Calculated properties

## NTe (Cmcm, orthorhombic)
HSE06 results
theoretical energy gap: 0.00 eV

## BaNb₃O₇N (Cm, monoclinic)
r2SCAN results
distance to the convex hull: 90 meV/atom
cohesive energy per atom: 6.58 eV per atom
calculated density: 5.02 g cm⁻³

## SrV₄O₁₀ (Cm, monoclinic)
r2SCAN+U results
stiffness coefficient c46: 2.7 GPa

## diamond cubic Si (Fd-3m), Ga on Si's site next to interstitial Fe
HSE06 results
E_bind (Fermi energy at the valence band edge, > 0 is attractive): 0.81 eV
E_bind (Fermi energy at mid-gap, > 0 is attractive): 0.58 eV
E_bind (Fermi energy at the conduction band edge, > 0 is attractive): 0.17 eV
E_bind (neutral pair from neutral constituents, > 0 is attractive): 1.31 eV

## Ba6Au3Cu9Zn2As10 (P2), far pair
PET-MAD-S 1.6 (machine-learned potential) results
pair association energy (negative favors association): 0.716 eV

## CaZnOS (Pca21)
r2SCAN results
NN Zn–O separation: 1.93 Å
NN Ca–O separation: 2.27 Å
NN Zn–S separation: 2.40 Å

## Hf₄Ni₃ (P6/mmm, hexagonal), at the lattice parameters of Ta₄Ni₃
r2SCAN results
C33: 398.1 GPa
C44: 61.94 GPa
VRH Poisson's ratio: 0.324
longitudinal wave velocity of the polycrystalline aggregate: 4.924 km/s
transverse sound velocity vt of the polycrystalline aggregate: 2.515 km/s
Debye temperature from elastic wave velocities: 343.5 K

## AgZn₂F₆ (P4₂/mnm, tetragonal)
r2SCAN results
theoretical energy gap: 0.75 eV

## TlBa₂Cu₂AmO₇ (Pmm2, orthorhombic)
r2SCAN+U results
electron occupation of the 6s subshell per thallium atom: 0.9
EF-referenced center of mass of the occupied Tl 6s partial DOS: -6.29 eV
electron occupation of the 6p subshell per thallium atom: 0.8
EF-referenced center of mass of the occupied Tl 6p partial DOS: -3.37 eV
electron occupation of the 5p subshell per barium atom: 5.9
EF-referenced center of mass of the occupied Ba 5p partial DOS: -11.93 eV

## Ba₃Mg₄Sn₄ (Immm, orthorhombic)
r2SCAN results
reflectivity at 450 nm: 60 %
reflectivity at 550 nm: 58 %
reflectivity at 633 nm: 53 %
reflectivity at 650 nm: 52 %

## Zr₂NbRu₃ (Cmmm, orthorhombic)
r2SCAN results
magnitude of the Nb quadrupole coupling constant: 5.65 MHz
highest-frequency Nb NQR line: 0.936 MHz

## Ag2CdSiTe4 (I-42m), (112) surface, ending in 2 Te over Te, from the bulk band edges
HSE06 results
VBM depth below vacuum: 5.64 eV

## La₂Fe₂Si₂N (C2/m, monoclinic)
r2SCAN results
heat of formation: -0.75 eV per atom

## Ru₂Zn₃Sn₂ (Pnma, orthorhombic)
r2SCAN results
reflectivity at 450 nm: 44 %
reflectivity at 550 nm: 44 %
reflectivity at 633 nm: 42 %
reflectivity at 650 nm: 42 %

## KGdGeS₄ (P2₁, monoclinic)
r2SCAN+rVV10 and HSE06 results
remark: signs depend on the cell's orientation
piezoelectric constant e14: -0.01 C/m2
piezoelectric constant e16: -0.06 C/m2
piezoelectric constant e21: 0.13 C/m2
piezoelectric constant e22: 0.33 C/m2
piezoelectric constant e23: -0.12 C/m2
piezoelectric constant e25: 0.00 C/m2

## Pd₆Cu₂Ge (P6̄2m, hexagonal), neutral copper on the palladium site (13-fold site), 27-atom cell, chemical potentials of the pure elements
PBEsol results
energy of formation: 0.18 eV

## Sc₃IrO₆ (R3̄, rhombohedral), electrons as charge carriers
r2SCAN+SOC results
Seebeck coefficient S at T = 600 K and doping concentration 1e+18 cm⁻³: -803 uV/K
Seebeck coefficient S at T = 600 K and doping concentration 1e+19 cm⁻³: -605 uV/K
Seebeck coefficient S at T = 600 K and doping concentration 1e+20 cm⁻³: -406 uV/K
Seebeck coefficient S at T = 600 K and doping concentration 1e+21 cm⁻³: -207 uV/K

## ordered Cd₀.₅Hg₀.₂₅Zn₀.₂₅Se₀.₅S₀.₅ (Pmm2, orthorhombic)
DD-r2SCANH results
theoretical energy gap: 1.66 eV

## ordered ZnSe₀.₂S₀.₈(100) slab (I4̄m2, tetragonal)
r2SCAN+rVV10 results
surface energy per unit area: 0.65 J/m^2

## Sr5Ge2N6 (C2/c), Ge on N's site, site 8f at 0.22 0.07 0.44
r2SCAN with HSE06 band edges results
remark: further charges may be stable
zero-phonon line for hole capture in charge state -1: 1.65 eV
relaxation energy for hole capture in charge state -1: 0.52 eV
⟨ħω⟩ (h⁺ capture, initial q = -1): 48 meV
S (Huang–Rhys, lower bound) for h⁺ capture at q = -1: 10.9
classical hole capture barrier from the configuration coordinate diagram (initial charge -1): 0.62 eV
photoluminescence peak energy for radiative recombination of a valence-band hole with the defect in charge state -1: 1.14 eV

## Zr2ScN (P63/mmc)
r2SCAN results
mean atomic volume: 18.5 Å^3/atom

## CdIn₄P₄Se (R3m, rhombohedral), selenium monovacancy
HSE06 results
(2+/0) defect level above the top of the valence band: 0.51 eV
(2+/0) defect level below the bottom of the conduction band: 0.74 eV

## Rb₂Cd(SeO₃)₂ (R3̄m, rhombohedral)
r2SCAN results
distance to the convex hull: 0.0 meV/atom
cohesive energy per atom: 3.65 eV per atom
calculated density: 4.73 g cm⁻³

## GdIr2 (Fd-3m)
r2SCAN results
mean Gd Bader volume: 15.7 Å3
mean Ir Bader volume: 19.2 Å3